Simulation summary

We ran r²SCAN+U on monoclinic MnO(SeO4) [C2/c] and found that its percent change of axes for 1 percent of volume (a) is 0.61, its percent change of axes for 1 percent of volume (b) is 0.26 and its percent change of axes for 1 percent of volume (c) is 0.24.

When trigonal Tl2OsF6 [P-3m1] is calculated with DFT-r2SCAN, the electron density of states mass is 27 m_e, the effective density of conduction states at 300 K is 3.5e+21 per cm³, the distance to the next conduction band of its spin is 0.00 eV, the hole mass is 21 m_e, the hole density of states mass is 15 m_e and the effective density of valence states at 300 K is 1.5e+21 per cm³.